First-principles data

Task: estimate the optB88-vdW result for MoSTe [No. 160].
Answer: cell volume (hexagonal axes) 199.6 Å³ and number of atoms in the cell 9

Q: What does HSE06 hybrid DFT give for Mg4SSe2Te [Pmm2]?
A: The cell volume is 216.4 Å³ and the number of atoms in the cell is 8.

Q: What does AM05 give for BeCd3Se2Te2 [No. 156]?
A: The cell volume is 230.3 Å³ and the number of atoms in the cell is 8.

Q: What does MACE-MPA-0 (machine-learned potential) give for Y2S3 [No. 70]?
A: The cell volume (Z = 16) is 2117 Å³.

Task: estimate the r2SCAN meta-GGA result for Sr2F5 [Ibam].
Answer: cell volume 391.7 Å³, number of formula units Z 4 and volume per atom 13.99 Å³

Q: What does GGA-PBE give for Cu2Te [C2/c]?
A: The cell volume is 299.0 Å³ and the number of atoms in the cell is 12.

Q: What does PET-MAD-S 1.6 (machine-learned potential) give for Cd6Se5Te [No. 156]?
A: The cell volume (12 atoms) is 358.2 Å³ and the volume per atom is 29.85 Å³.

Q: What does r2SCAN meta-GGA give for Ba3InO [No. 74]?
A: The cell volume (20 atoms) is 668.2 Å³.

Task: estimate the GGA-PBEsol result for CsPaO3 [No. 221].
Answer: cell volume (5 atoms) 85.30 Å³

Task: estimate the HSE06 hybrid DFT result for Na4C4P3N [No. 42].
Answer: cell volume (Z = 4) 1079 Å³

Task: estimate the r2SCAN meta-GGA result for NaPd2Te3 [No. 164].
Answer: cell volume (Z = 2) 324.8 Å³

Task: estimate the r2SCAN meta-GGA result for TbFeAl [Amm2].
Answer: cell volume (Z = 8) 444.0 Å³

Q: What does LDA+U give for MgZnAl4O8 [No. 216]?
A: The cell volume is 518.0 Å³, the number of formula units Z is 4 and the volume per atom is 9.249 Å³.

Task: estimate the GGA-PBEsol result for CsCl-type LuAu.
Answer: cell volume (2 atoms) 42.11 Å³

Task: estimate the BEEF-vdW result for Ta2NbW5 [No. 115].
Answer: cell volume 134.5 Å³ and number of atoms in the cell 8

Task: estimate the SevenNet-l3i5 (machine-learned potential) result for Fe4Pd3Pt [No. 21].
Answer: cell volume (Z = 2) 221.5 Å³

Q: What does PBE+D3(BJ) give for AlB3P4 [Imm2]?
A: The cell volume is 271.4 Å³ and the number of formula units Z is 2.

Q: What does HSE06 hybrid DFT give for ZrIrRhIn [I-4m2]?
A: The cell volume is 134.6 Å³ and the number of formula units Z is 2.

Q: What does r2SCAN meta-GGA give for Hf2SnC MAX phase?
A: The cell volume (8 atoms) is 138.1 Å³ and the volume per atom is 17.26 Å³.

Q: What does r2SCAN meta-GGA give for Ba6N2BiAs [No. 225]?
A: The cell volume (Z = 4) is 1317 Å³.

Task: estimate the r2SCAN+SOC result for La2Au4Zn2AlGa [No. 21].
Answer: cell volume (20 atoms) 416.8 Å³ and volume per atom 20.84 Å³

Task: estimate the SevenNet-l3i5 (machine-learned potential) result for Mg4Bi2AsPO12 [No. 38].
Answer: cell volume 528.3 Å³, number of formula units Z 2 and volume per atom 13.21 Å³

Q: What does optB88-vdW give for Zr2AlSb3 [P-4m2]?
A: The cell volume (6 atoms) is 138.1 Å³.

Q: What does CAM-B3LYP give for ilmenite-type CdSnO3?
A: The cell volume (hexagonal axes, 30 atoms) is 391.6 Å³.

Q: What does r2SCAN+D4 give for ZrOSe [P4/nmm]?
A: The cell volume is 89.46 Å³ and the number of formula units Z is 2.

Task: estimate the SCAN result for CsHgScCl6 [No. 149].
Answer: cell volume (Z = 1) 304.6 Å³

Q: What does HSE06 hybrid DFT give for Sc2Mo2C3 [No. 2]?
A: The cell volume is 89.94 Å³ and the number of atoms in the cell is 7.

Q: What does BEEF-vdW give for Sc2SnN3 [Immm]?
A: The cell volume is 151.7 Å³, the number of formula units Z is 2 and the volume per atom is 12.64 Å³.

Q: What does DFT-LDA give for CsRbSbF5 [No. 38]?
A: The cell volume is 595.8 Å³ and the number of formula units Z is 4.

Q: What does EAM (force field) give for TiTaAl4 [F222]?
A: The cell volume is 420.2 Å³, the number of formula units Z is 4 and the volume per atom is 17.51 Å³.

Task: estimate the MEAM (force field) result for Mn2Fe7Co [No. 1].
Answer: cell volume (Z = 1) 117.6 Å³ and volume per atom 11.76 Å³

Q: What does MACE-MPA-0 (machine-learned potential) give for ScZnAlO4 [No. 160]?
A: The cell volume (hexagonal axes, Z = 3) is 234.0 Å³ and the volume per atom is 11.14 Å³.